Calculated properties

Formula  Symmetry  Method  Result
PtHf7V8W4O48  P1  r²SCAN  unit cell volume 1159 Å³; number of atoms in the cell 68
C4H3Br3N2  P-1  r2SCAN+rVV10  unit cell volume 733.9 Å³; number of atoms in the cell 48; volume per atom 15.29 Å³
SrMnHfN3  P21/m  r²SCAN  unit cell volume 182.9 Å³; number of formula units Z 2
Y2Si2O7  Fd-3m  r²SCAN  unit cell volume (88 atoms) 888.8 Å³
CaPbHf2O6  Imm2  r2SCAN+rVV10  unit cell volume 265.5 Å³; number of atoms in the cell 20; volume per atom 13.28 Å³
MnRh2In4  P4/mmm  r²SCAN  unit cell volume 131.4 Å³; number of formula units Z 1
Ba2La12PdTe13  R-3  r2SCAN+rVV10  unit cell volume (hexagonal axes, 84 atoms) 2898 Å³
IrSi3BP4  P1  GGA-PBE  unit cell volume (Z = 1) 142.4 Å³
Ru2Ni9As  P4/mmm  PET-OMat-S (machine-learned potential)  unit cell volume 139.3 Å³; number of formula units Z 1
zinc-blende BeSe  F-43m  AM05  unit cell volume (8 atoms) 136.2 Å³
NaCl  -  SCAN  unit cell volume (8 atoms) 172.2 Å³
PdAu2In4  R-3m  r2SCAN+rVV10  unit cell volume (hexagonal axes, 21 atoms) 460.9 Å³